Calculated properties

Crystal	Space group	System	Method	Result
CuRu₃Al₂	#164	-	PBEsol	lowest optical phonon at the zone centre (negative if imaginary) 132.4 cm⁻¹; resistivity from phonons at 300 K (in the basal plane) 24.47 μΩ cm; resistivity from phonons at 300 K (along c) 32.92 μΩ cm; electron-phonon coupling constant λ 0.503; electrons' mean free path at 300 K 3.278 nm
wurtzite ZnS	P63mc	+0.75% biaxial strain in the (0001) plane	PET-OMat-S (machine-learned potential)	lowest optical phonon at the zone centre (negative if imaginary) 77.26 cm⁻¹
TiMo	#67	-	PBEsol	lowest optical phonon at the zone centre (negative if imaginary) 76.64 cm⁻¹
KTaO3	Pm-3m	-2.4% biaxial strain in the (001) plane	PBEsol	lowest optical phonon at the zone centre (negative if imaginary) -150.1 cm⁻¹
Ti₂HfCN₂	#107	-	SevenNet-l3i5 (machine-learned potential)	lowest optical phonon at the zone centre (negative if imaginary) 138.5 cm⁻¹
Hg₂ZnTe₃	#119	-	LDA	lowest optical phonon at the zone centre (negative if imaginary) 22.09 cm⁻¹
ordered Sc₀.₇₅Ga₀.₂₅N	#166	-	PBEsol	lowest optical phonon at the zone centre (negative if imaginary) 105.9 cm⁻¹; mean lattice thermal conductivity at 300 K 10.21 W/(m K); lattice thermal conductivity across the c axis at 300 K 12.56 W/(m K); lattice thermal conductivity along the c axis at 300 K 5.502 W/(m K); mean lattice thermal conductivity at 300 K with a single isotope of each element 10.24 W/(m K)
Ta₂CSi	#25	-	MACE-MPA-0 (machine-learned potential)	lowest optical phonon at the zone centre (negative if imaginary) 74.51 cm⁻¹